{"compound": "K2ZnH4 (potassium zinc hydride)", "space_group": "Pnma", "system": "holes", "method": "HSE06 with spin–orbit coupling", "Seebeck coefficient at 900 K (doping 1e+18 per cm³) [μV/K]": 762, "Seebeck coefficient at 900 K (doping 1e+19 per cm³) [μV/K]": 564, "Seebeck coefficient at 900 K (doping 1e+20 per cm³) [μV/K]": 366, "Seebeck coefficient at 900 K (doping 1e+21 per cm³) [μV/K]": 173}
{"compound": "MnCr2Se4 (manganese chromium selenide)", "space_group": "C2/m", "method": "r2SCAN", "rms displacement along one axis at 0 K (Mn) [Å]": 0.051, "rms displacement along one axis at 0 K (Cr) [Å]": 0.042, "rms displacement along one axis at 0 K (Se) [Å]": 0.041}
{"compound": "intermetallic Sc2FeCo3", "space_group": "R-3m", "method": "PBEsol", "density of states within about 0.4 eV of the Fermi level [states/eV per atom]": 1.069, "spin polarisation near the Fermi level [%]": -24.51, "largest spin moment on one atom [μB]": 1.899}
{"compound": "PtPdSe4 (platinum palladium selenide)", "space_group": "C2/m", "system": "sheet, 1-layer slab", "method": "PBEsol+DMFT", "largest lasting moment of a d shell in the paramagnet [μB]": 0.000, "largest instantaneous moment of a d shell [μB]": 0.978}